{"compound": "TbRu₃B₂", "space_group": "P6/mmm", "method": "r2SCAN", "unit cell volume (Z = 1) [Å³]": 78.42, "volume per atom [Å³]": 13.07}
{"compound": "Li₂BaP₂", "space_group": "I4/mmm", "method": "LDA", "cell volume [Å³]": 188.2, "number of atoms in the cell": 10}
{"compound": "wurtzite CdSe", "space_group": "P6₃mc", "method": "r2SCAN", "unit cell volume [Å³]": 115.7, "number of atoms in the cell": 4}
{"compound": "Y4Ge2C", "space_group": "I4/mmm", "method": "r2SCAN", "unit cell volume (14 atoms) [Å³]": 333.3}
{"compound": "SrTiO3", "space_group": "R-3c", "method": "PET-OMat-S (machine-learned potential)", "unit cell volume (hexagonal axes) [Å³]": 367.2, "number of formula units Z": 6}
{"compound": "Sn₆GaBi", "space_group": "P4/mmm", "method": "r2SCAN", "unit cell volume (Z = 1) [Å³]": 215.0}
{"compound": "HgZn₃S₂Se₂", "space_group": "Cm", "method": "r2SCAN", "unit cell volume [Å³]": 723.9, "number of formula units Z": 4}
{"compound": "Hf₂SnSiO₈", "space_group": "I4̄m2", "method": "MACE-MPA-0 (machine-learned potential)", "cell volume [Å³]": 294.6, "number of formula units Z": 2}